Computed values

Li2ZrCl6 [R-3]; DFT-LDA; cell volume V (hexagonal axes, 27 atoms) 557.4 Å³; volume per atom 20.64 Å³
CaCd4Zn2 [I4/mmm]; WC; volume of the conventional unit cell 278.9 Å³; number of formula units Z 2; volume per atom 19.92 Å³
BaHf2O5 [C2/m]; DFT (PBE); conventional cell volume 726.1 Å³; number of formula units Z 6
Zr2TiPb [P4_2/mmc]; DFT (PBE); unit cell volume 173.5 Å³; number of atoms in the cell 8
ideal beta-cristobalite GeO2 [Fd-3m]; MACE-MPA-0 (machine-learned potential); unit cell volume (Z = 8) 512.8 Å³; volume per atom 21.37 Å³
Na2YTe2F [Cmmm]; SevenNet-0 (machine-learned potential); cell volume 351.9 Å³; number of atoms in the cell 12; volume per atom 29.32 Å³
Sc3CdN [Pm-3m]; DFT (r2SCAN); unit cell volume 88.40 Å³; number of formula units Z 1
LiCuNb2S4 [R-3m]; DFT (r2SCAN); unit cell volume (hexagonal axes, 24 atoms) 406.6 Å³
HgBi2 [C2/c]; r2SCAN+rVV10; conventional cell volume (12 atoms) 374.6 Å³; volume per atom 31.22 Å³
Nb4CN3 [Pm]; DFT (PBE); unit cell volume (Z = 1) 96.14 Å³
Ag2Te3Mo3O16 [C2]; SevenNet-l3i5 (machine-learned potential); conventional cell volume (Z = 2) 717.0 Å³
TiGeO4 [Pmn2_1]; CHGNet 0.3.0 (machine-learned potential); unit-cell volume (Z = 2) 122.7 Å³
SiSSe [P3m1]; DFT-LDA; unit-cell volume (3 atoms) 57.64 Å³
CsVAs2S7 [C2]; DFT (PBEsol); volume of the unit cell 583.0 Å³; number of formula units Z 2; volume per atom 26.50 Å³
Zr4SiC2 [Cmcm]; hybrid DFT (HSE06); cell volume 447.9 Å³; number of formula units Z 4
Cs2Ru3Rh3P5 [Imm2]; r2SCAN+rVV10; unit cell volume (Z = 2) 525.5 Å³